1. orthorhombic I1 Lu1 S1 in Pmmn, #59, temperature: 300: Boltzmann equation in r2SCAN+rVV10 average lattice thermal conductivity at 300 K from the Boltzmann transport equation with r2SCAN 3.09 W/(m·K), r2SCAN BTE phonon thermal conductivity κph in the direction of poorest heat conduction at 300 K 0.57 W/(m·K), lattice thermal conductivity anisotropy κ_max/κ_min at 300 K (dispersion-corrected r2SCAN) 8.8, mean relative phonon linewidth at 300 K (dispersion-corrected r2SCAN) 1.4 %, relative coherence contribution to the lattice thermal conductivity at 300 K (BTE, r2SCAN) 2 %
2. tetragonal Cu2 Hg1 O4 in I4₁/a, #88: Boltzmann equation in r2SCAN average lattice thermal conductivity at 300 K from the Boltzmann transport equation with r2SCAN 5.46 W/(m·K)
3. trigonal Hf1 Pt1 S2 Se2 in P3̄m1, #164, temperature: 300: Boltzmann equation in r2SCAN+D4 average lattice thermal conductivity at 300 K from the Boltzmann transport equation with r2SCAN 26.92 W/(m·K)
4. AlSnO(BO3) in Pnma, temperature: 300: Boltzmann equation in r2SCAN average lattice thermal conductivity at 300 K from the Boltzmann transport equation with r2SCAN 7.50 W/(m·K), lattice thermal conductivity along the least conductive direction at 300 K (r2SCAN) 6.18 W/(m·K), ratio of the largest to the smallest principal lattice thermal conductivity at 300 K calculated with r2SCAN 1.6, mean fractional phonon linewidth ⟨Γ/ω⟩ at T = 300 K from r²SCAN 1.3 %, relative coherence contribution to the lattice thermal conductivity at 300 K (BTE, r2SCAN) 6 %
5. cubic Au3 Ta1 Te4 in P4̄3m, #215, temperature: 300: Boltzmann equation in r2SCAN average lattice thermal conductivity at 300 K from the Boltzmann transport equation with r2SCAN 1.70 W/(m·K), r2SCAN BTE phonon thermal conductivity κph in the direction of poorest heat conduction at 300 K 1.70 W/(m·K), κL anisotropy (max/min) at 300 K from the r²SCAN phonon BTE 1.00, average relative linewidth ⟨Γ/ω⟩ at 300 K from the r2SCAN phonon Boltzmann equation 3.6 %, relative coherence contribution to the lattice thermal conductivity at 300 K (BTE, r2SCAN) 3 %
6. orthorhombic Cs2 Hg1 Sb2 Sr1 in Pmc2₁, #26, temperature: 300: Boltzmann equation in r2SCAN+rVV10 average lattice thermal conductivity at 300 K from the Boltzmann transport equation with r2SCAN 0.49 W/(m·K), r2SCAN BTE phonon thermal conductivity κph in the direction of poorest heat conduction at 300 K 0.33 W/(m·K), κL anisotropy (max/min) at 300 K from the r²SCAN phonon BTE 1.99
7. delafossite YCuO2 in R-3m, temperature: 300, grain: 20: Boltzmann equation in r2SCAN average lattice thermal conductivity at 300 K from the Boltzmann transport equation with r2SCAN 19.80 W/(m·K), r2SCAN BTE phonon thermal conductivity κph in the direction of poorest heat conduction at 300 K 18.09 W/(m·K), κL anisotropy (max/min) at 300 K from the r²SCAN phonon BTE 1.28, average relative linewidth ⟨Γ/ω⟩ at 300 K from the r2SCAN phonon Boltzmann equation 1.8 %, relative coherence contribution to the lattice thermal conductivity at 300 K (BTE, r2SCAN) 1 %, r2SCAN lattice thermal conductivity at 300 K for a grain size of 20 nm 5.1 W/(m·K)
8. orthorhombic Au1 Bi1 O3 in Pnma, #62, temperature: 300: Boltzmann equation in r2SCAN average lattice thermal conductivity at 300 K from the Boltzmann transport equation with r2SCAN 4.69 W/(m·K)
9. SrBr2 in Pnma: Boltzmann equation in r2SCAN+rVV10 average lattice thermal conductivity at 300 K from the Boltzmann transport equation with r2SCAN 1.57 W/(m·K)
10. trigonal ordered Mg₀.₈Hg₀.₂O in P3m1, #156, temperature: 300: Boltzmann equation in r2SCAN average lattice thermal conductivity at 300 K from the Boltzmann transport equation with r2SCAN 15.85 W/(m·K), mean fractional phonon linewidth ⟨Γ/ω⟩ at T = 300 K from r²SCAN 1.1 %, relative coherence contribution to the lattice thermal conductivity at 300 K (BTE, r2SCAN) 7 %
11. triclinic F2 Nb1 S2 in P1̄, #2, temperature: 300: Boltzmann equation in r2SCAN+rVV10 average lattice thermal conductivity at 300 K from the Boltzmann transport equation with r2SCAN 13.63 W/(m·K), r2SCAN BTE phonon thermal conductivity κph in the direction of poorest heat conduction at 300 K 2.17 W/(m·K), lattice thermal conductivity anisotropy κ_max/κ_min at 300 K (dispersion-corrected r2SCAN) 10.9, mean relative phonon linewidth at 300 K (dispersion-corrected r2SCAN) 1.1 %, relative coherence contribution to the lattice thermal conductivity at 300 K (BTE, r2SCAN) 1 %
12. FrUTaO6 in P21, temperature: 300: Boltzmann equation in r2SCAN average lattice thermal conductivity at 300 K from the Boltzmann transport equation with r2SCAN 1.45 W/(m·K), r2SCAN BTE phonon thermal conductivity κph in the direction of poorest heat conduction at 300 K 1.41 W/(m·K), κL anisotropy (max/min) at 300 K from the r²SCAN phonon BTE 1.06, average relative linewidth ⟨Γ/ω⟩ at 300 K from the r2SCAN phonon Boltzmann equation 4.0 %, relative coherence contribution to the lattice thermal conductivity at 300 K (BTE, r2SCAN) 42 %
13. rhombohedral Nb3 S6 Y1 in R32, #155, temperature: 300: Boltzmann equation in r2SCAN average lattice thermal conductivity at 300 K from the Boltzmann transport equation with r2SCAN 12.18 W/(m·K)
14. orthorhombic Ge1 Li2 Se3 in Cmc2₁, #36, temperature: 300: Boltzmann equation in r2SCAN average lattice thermal conductivity at 300 K from the Boltzmann transport equation with r2SCAN 3.35 W/(m·K)
15. monoclinic B1 Ga1 O6 Sc2 in P2₁/m, #11, temperature: 300: Boltzmann equation in r2SCAN average lattice thermal conductivity at 300 K from the Boltzmann transport equation with r2SCAN 12.09 W/(m·K)
16. monoclinic Co1 La1 N3 in C2/m, #12, temperature: 300, grain: 50: Boltzmann equation in r2SCAN average lattice thermal conductivity at 300 K from the Boltzmann transport equation with r2SCAN 3.06 W/(m·K), r2SCAN lattice thermal conductivity at 300 K for a grain size of 50 nm 1.9 W/(m·K)
17. trigonal uranium(VI) oxide (UO₃) in P3̄m1, #164, temperature: 300: Boltzmann equation in r2SCAN+rVV10 average lattice thermal conductivity at 300 K from the Boltzmann transport equation with r2SCAN 5.32 W/(m·K)
18. rhombohedral Br4 C1 Mg1 Y2 in R3̄m, #166, temperature: 300: Boltzmann equation in r2SCAN+rVV10 average lattice thermal conductivity at 300 K from the Boltzmann transport equation with r2SCAN 5.15 W/(m·K), r2SCAN BTE phonon thermal conductivity κph in the direction of poorest heat conduction at 300 K 0.53 W/(m·K), mean relative phonon linewidth at 300 K (dispersion-corrected r2SCAN) 2.1 %, relative coherence contribution to the lattice thermal conductivity at 300 K (BTE, r2SCAN) 2 %
19. BaPdF4 in I4/mcm, temperature: 300: Boltzmann equation in r2SCAN average lattice thermal conductivity at 300 K from the Boltzmann transport equation with r2SCAN 2.67 W/(m·K)
20. TiGeO4 in Pmmm, temperature: 300, grain: 20: Boltzmann equation in r2SCAN average lattice thermal conductivity at 300 K from the Boltzmann transport equation with r2SCAN 11.66 W/(m·K), r2SCAN BTE phonon thermal conductivity κph in the direction of poorest heat conduction at 300 K 7.59 W/(m·K), κL anisotropy (max/min) at 300 K from the r²SCAN phonon BTE 2.49, average relative linewidth ⟨Γ/ω⟩ at 300 K from the r2SCAN phonon Boltzmann equation 2.9 %, relative coherence contribution to the lattice thermal conductivity at 300 K (BTE, r2SCAN) 6 %, r2SCAN lattice thermal conductivity at 300 K for a grain size of 20 nm 6.5 W/(m·K)
21. rhombohedral Al1 B2 Lu1 O6 in R3̄, #148, temperature: 300, grain: 20: Boltzmann equation in r2SCAN average lattice thermal conductivity at 300 K from the Boltzmann transport equation with r2SCAN 12.86 W/(m·K), r2SCAN BTE phonon thermal conductivity κph in the direction of poorest heat conduction at 300 K 11.63 W/(m·K), κL anisotropy (max/min) at 300 K from the r²SCAN phonon BTE 1.16, average relative linewidth ⟨Γ/ω⟩ at 300 K from the r2SCAN phonon Boltzmann equation 1.2 %, relative coherence contribution to the lattice thermal conductivity at 300 K (BTE, r2SCAN) 3 %, r2SCAN lattice thermal conductivity at 300 K for a grain size of 20 nm 4.6 W/(m·K)
22. trigonal As2 Sr1 Zn2 in P3̄m1, #164, temperature: 300, grain: 50: Boltzmann equation in r2SCAN average lattice thermal conductivity at 300 K from the Boltzmann transport equation with r2SCAN 4.95 W/(m·K), r2SCAN BTE phonon thermal conductivity κph in the direction of poorest heat conduction at 300 K 3.32 W/(m·K), κL anisotropy (max/min) at 300 K from the r²SCAN phonon BTE 1.74, average relative linewidth ⟨Γ/ω⟩ at 300 K from the r2SCAN phonon Boltzmann equation 2.1 %, relative coherence contribution to the lattice thermal conductivity at 300 K (BTE, r2SCAN) 2 %, r2SCAN lattice thermal conductivity at 300 K for a grain size of 50 nm 2.7 W/(m·K)
23. monoclinic Cl2 Nb1 S2 in C2/m, #12, temperature: 300: Boltzmann equation in r2SCAN+rVV10 average lattice thermal conductivity at 300 K from the Boltzmann transport equation with r2SCAN 7.25 W/(m·K)
24. tetragonal Ag1 Cs1 Hg3 O4 in P4̄2m, #111, temperature: 300: Boltzmann equation in r2SCAN average lattice thermal conductivity at 300 K from the Boltzmann transport equation with r2SCAN 0.45 W/(m·K)
25. 1T-ZrS2 in P-3m1: Boltzmann equation in r2SCAN+rVV10 average lattice thermal conductivity at 300 K from the Boltzmann transport equation with r2SCAN 12.27 W/(m·K), r2SCAN BTE phonon thermal conductivity κph in the direction of poorest heat conduction at 300 K 3.46 W/(m·K), relative coherence contribution to the lattice thermal conductivity at 300 K (BTE, r2SCAN) 1 %, mean relative phonon linewidth at 300 K (dispersion-corrected r2SCAN) 3.8 %, lattice thermal conductivity anisotropy κ_max/κ_min at 300 K (dispersion-corrected r2SCAN) 4.8; vs measured: thermal conductivity 2.22 W/(m K)
26. monoclinic antimony(V) oxide (Sb₂O₅) in C2/c, #15: Boltzmann equation in r2SCAN average lattice thermal conductivity at 300 K from the Boltzmann transport equation with r2SCAN 16.80 W/(m·K)
27. LiYbAlF6 in P-31c: Boltzmann equation in r2SCAN average lattice thermal conductivity at 300 K from the Boltzmann transport equation with r2SCAN 2.71 W/(m·K)